Computed values

ScZr2Ga6 in P6/mmm, no. 191 / DFT-PBEsol / unit cell volume: 156.1 Å³ / number of atoms in the cell: 9
Rb2W2NCl5 in P4/mmm / r2SCAN+U+rVV10 / unit cell volume: 228.7 Å³ / number of atoms in the cell: 10 / volume per atom: 22.87 Å³
Zr4AuGe in P4/mcc, no. 124 / DFT (r2SCAN) / unit cell volume (Z = 2): 248.0 Å³
IrGe in Pnma, no. 62 / r2SCAN-L / unit cell volume (8 atoms): 128.0 Å³
Nd2Tb4O8(O2) in C2/m, no. 12 / DFT (r2SCAN) / unit cell volume: 450.2 Å³ / number of formula units Z: 2 / volume per atom: 14.07 Å³
PtPdNiAl in Pmmm, no. 47 / HISS / unit cell volume: 54.82 Å³ / number of formula units Z: 1
C2H4O3Se in P-1, no. 2 / r2SCAN+D4 / unit cell volume (Z = 2): 203.6 Å³ / volume per atom: 10.18 Å³
Zr6AlN in R-3, no. 148 / DFT-PBEsol / unit cell volume (hexagonal axes, 24 atoms): 463.9 Å³ / volume per atom: 19.33 Å³